{"formula": "YAuSb2", "sg": "P4/nmm", "xc": "r2SCAN", "mean Bader charge on yttrium atoms [e]": 1.70, "mean Bader charge on gold atoms [e]": -0.59, "mean Bader charge on antimony atoms [e]": -0.55}